Computed values

BaSrCr₂O₈ in R3̄, No. 148
functional: r²SCAN
K0: 48 GPa

Rb₂Ca₂SbBi in P4mm, No. 99
functional: HSE
K0: 18 GPa

Mg₆NiMnO₈ in P4/mmm, No. 123
functional: r2SCAN+U
K0: 169 GPa

Ba2ZnGa7 in P-4m2
functional: r²SCAN
K0: 54 GPa

CaMg3Si4O12 in C2
functional: r²SCAN
K0: 104 GPa

WRu₂Be in Fm3̄m, No. 225
functional: r²SCAN
K0: 291 GPa

Ca2Pt4AgGa3 in P-4m2
functional: r²SCAN
K0: 116 GPa

Mn₁₃Ge₂ in P1̄, No. 2
functional: r²SCAN
K0: 80 GPa

fergusonite LuNbO4 in C2/c
functional: r²SCAN
K0: 163 GPa

Y2MnFeO6 in P21/c
functional: r²SCAN
K0: 185 GPa

Fe₂N in P1̄, No. 2
functional: r²SCAN
K0: 170 GPa
experiment: Fe2N (ζ, Pbcn): bulk modulus = 162 GPa

1T-ZrSe₂ in P3̄m1, No. 164
functional: r2SCAN+rVV10
K0: 34 GPa

KNa₂N₉ in C2/m, No. 12
functional: GGA-PBEsol
K0: 22 GPa

BiVO(PO₄) in P1̄, No. 2
functional: r2SCAN+U
K0: 80 GPa

Y₂MgC in P6₃/mmc, No. 194
functional: r²SCAN
K0: 54 GPa

RbHf₄N₅ in P6₃mc, No. 186
functional: r²SCAN
K0: 177 GPa

Ag₅Cl₅F₂ in C2/m, No. 12
functional: r²SCAN
K0: 31 GPa

Rb₃Mn₂Br₇ in I4/mmm, No. 139
functional: r2SCAN+U+rVV10
K0: 24 GPa

Ti₅Nb in P6̄2m, No. 189
functional: PET-OMAD-S (machine-learned potential)
remark: doubtful: the cell is unstable against strain in DFT
K0: 116 GPa

HfTi₃Cu₂ in P4mm, No. 99
functional: r²SCAN
K0: 131 GPa

FeB-type TiB
functional: GGA-PBEsol
K0: 218 GPa

AgCu in P4/mmm
functional: HSE
K0: 103 GPa

Y2FeSi2 in C2/m
functional: r²SCAN
K0: 93 GPa

Pt2AuTe3 in P-3m1
functional: r²SCAN
K0: 67 GPa

Cu6Ag2Ge in Imm2
functional: SevenNet-0 (machine-learned potential)
K0: 113 GPa

W₂ZrS₅Te in P3m1, No. 156
functional: rVV10
K0: 51 GPa

HfFe2P2 in P-3m1
functional: r²SCAN
K0: 129 GPa

ScInTe₃ in Cmc2₁, No. 36
functional: r2SCAN+rVV10
K0: 27 GPa

MgZrGa6 in Cm
functional: PET-OMAD-S (machine-learned potential)
K0: 82 GPa

NbSi₂C₃ in I4̄m2, No. 119
functional: PET-OMAD-S (machine-learned potential)
K0: 203 GPa

BaSrSnTe₃ in C2/m, No. 12
functional: r²SCAN
K0: 29 GPa

Bi3Zn2Ta3O14 in R-3m
functional: r²SCAN
K0: 171 GPa